{"formula": "chalcopyrite silver indium ditelluride", "xc": "r2SCAN+rVV10", "unit cell volume (Z = 4) [Å³]": 536.3}
{"formula": "HfW7Si16O48", "sg": "C2, monoclinic", "xc": "r2SCAN+U", "unit cell volume (Z = 2) [Å³]": 1784}
{"formula": "Mg2Cd3S3Te2", "sg": "R3m, rhombohedral", "xc": "DFT-r2SCAN", "unit cell volume (hexagonal axes) [Å³]": 846.2, "number of atoms in the cell": 30}
{"formula": "SnAlInGeO6", "sg": "R3", "xc": "DFT-PBEsol", "unit cell volume (hexagonal axes) [Å³]": 348.3, "number of formula units Z": 3}
{"formula": "Pt2Te2SeS", "sg": "Pm, monoclinic", "xc": "AM05", "unit cell volume [Å³]": 127.5, "number of formula units Z": 1}
{"formula": "CdPbSe2", "sg": "P-6m2", "xc": "rVV10", "unit cell volume (8 atoms) [Å³]": 282.9}
{"formula": "bismuthinite (bismuth sulphide)", "sg": "Pnma, orthorhombic", "xc": "HSEsol", "unit cell volume [Å³]": 492.2, "number of formula units Z": 4}
{"formula": "ScPdNiGa", "sg": "F-43m, cubic", "xc": "DFT (LDA)", "unit cell volume [Å³]": 224.6, "number of formula units Z": 4, "volume per atom [Å³]": 14.04}
{"formula": "RbCu2VS4", "sg": "Ama2", "xc": "vdW-DF3-opt2", "unit cell volume [Å³]": 706.2, "number of formula units Z": 4, "volume per atom [Å³]": 22.07}
{"formula": "CuAgSn6", "sg": "R-3, rhombohedral", "xc": "DFT-r2SCAN", "unit cell volume (hexagonal axes) [Å³]": 590.8, "number of atoms in the cell": 24, "volume per atom [Å³]": 24.62}
{"formula": "B3 burnt lime", "xc": "mBEEF", "unit cell volume (Z = 4) [Å³]": 147.2, "volume per atom [Å³]": 18.39}
{"formula": "MnPtCu", "sg": "Pmm2", "xc": "DFT-r2SCAN", "unit cell volume [Å³]": 328.3, "number of atoms in the cell": 24, "volume per atom [Å³]": 13.68}